formula & space group & system & lab value & theory & result \\
\hline
B11 TiCu & - & (100) in-plane biaxial strain of +2.4%, no out-of-plane cell relaxation & - & r2SCAN+D3(BJ)-ATM & density of states within about 0.2 eV of the Fermi level 0.607 states/eV per atom; mean Fermi velocity 3.806 10⁵ m/s; energy relative to the unstrained cell 15.66 meV/atom; mean in-plane stress, positive in tension 7.010 GPa \\
As1 Ge1 Se1 & Pnna, No. 52 & - & - & r2SCAN+SOC & undoped conductivity over relaxation time (900 K) 0.00025 ×10¹⁸ per Ω m s \\
Cd1 Cl1 Mn1 O2 & P2$_{1}$/m, No. 11 & - & - & r2SCAN+U & energy above hull 80 meV/atom; density 4.40 g/cm³ \\
cubic potassium chlorostannate & Fm$\bar{3}$m, No. 225 & - & refractive index 1.657 (single crystal, at 589 nm, 298 K) & r2SCAN+rVV10 shifted to the HSE06 gap & refractive index at long wavelengths 1.74; electronic permittivity 3.01; refractive index at 589 nm 1.77; Abbe number 35; onset of direct absorption at 1 per μm 4.27 eV; theoretical onset above band gap 0.55 eV \\
Fe2 H9 K3 & P6$_{3}$/mmc, No. 194 & - & - & DFT (r2SCAN) & nearest neighbours (Fe–H) 1.55 Å; nearest neighbours (K–H) 2.80 Å \\
Ga1 Hf2 Pt9 & P4/mmm, No. 123 & - & - & DFT (r2SCAN) & colour CIELAB (L*) 81; colour CIELAB (a*) 1; colour CIELAB (b*) -1; colour CIELAB (C*) 1 \\
Sc2Te & Immm & - & - & DFT (r2SCAN) & states at Fermi level with spin-orbit coupling 0.56 per eV per atom \\
Al1 Mn4 Ti3 & Im$\bar{3}$m, No. 229 & - & - & DFT (r2SCAN) & theoretical band gap 0.00 eV \\